Calculated properties

We ran MS0 on LuAuPd4 (F-43m, No. 216) and found that its volume of the conventional unit cell (24 atoms) is 397.7 Å³.

When MnCoGe (P4/nmm, No. 129) is calculated with r2SCAN, the volume of the conventional unit cell (6 atoms) is 82.26 Å³.

We ran PBEsol on Sc2TiTaN5 (Cm) and found that its volume of the conventional unit cell (18 atoms) is 206.8 Å³.

We ran r2SCAN on monoclinic AlNbO4 (C2/m) and found that its volume of the conventional unit cell is 283.4 Å³ and its number of atoms in the cell is 24.

We ran r2SCAN on Sc2WN4 (Fddd, No. 70) and found that its volume of the conventional unit cell is 724.4 Å³ and its number of atoms in the cell is 56.

We ran PBE on TaP (P-6m2, No. 187) and found that its volume of the conventional unit cell is 31.93 Å³ and its number of atoms in the cell is 2.

We ran r2SCAN on Y6SiP2Se3 (C2/m) and found that its volume of the conventional unit cell is 573.8 Å³, its number of atoms in the cell is 24 and its volume per atom is 23.91 Å³.

When LaTe3 (Cmcm) is calculated with r2SCAN+D4, the volume of the conventional unit cell (16 atoms) is 521.6 Å³ and the volume per atom is 32.60 Å³.

When Ag8In3Bi (R3m, No. 160) is calculated with SG4, the volume of the conventional unit cell (hexagonal axes, Z = 3) is 708.3 Å³ and the volume per atom is 19.67 Å³.

We ran r2SCAN on La8IrSn2 (C2/m, No. 12) and found that its volume of the conventional unit cell (22 atoms) is 706.2 Å³.

When FeNi5Pt2 (Pbam, No. 55) is calculated with r2SCAN, the volume of the conventional unit cell is 193.0 Å³ and the number of atoms in the cell is 16.

We ran PBE+D3(BJ) on LiAuPbAl (F-43m, No. 216) and found that its volume of the conventional unit cell (Z = 4) is 318.6 Å³.